r2SCAN+rVV10 run on orthorhombic YGaS3 (space group #40) finished: unit-cell volume = 506.4 Å³, number of formula units Z = 4
r2SCAN run on triclinic Ca5Ge3O11 (space group #2) finished: unit-cell volume = 519.5 Å³, number of formula units Z = 2
EAM (force field) run on rhombohedral nickel trialuminide (space group #166) (remark: doubtful: it relaxed to a cell whose proportions differ from the given one's by over 8%) finished: unit-cell volume (hexagonal axes) = 184.2 Å³, number of atoms in the cell = 12
LDA run on zinc-blende AlP (space group F-43m) finished: unit-cell volume (Z = 4) = 160.7 Å³
GFN1-xTB (tight binding) run on AlGa3P4 (space group P-43m) finished: unit-cell volume = 177.7 Å³, number of formula units Z = 1
PET-MAD-S 1.6 (machine-learned potential) run on Co2NBr (space group P-4m2) finished: unit-cell volume = 55.53 Å³, number of formula units Z = 1
BLYP run on MgMnRh2 (space group Fm-3m) (remark: not the ground state) finished: unit-cell volume = 242.8 Å³, number of atoms in the cell = 16
LDA run on cubic barium hexaboride (space group #221) finished: unit-cell volume (7 atoms) = 74.96 Å³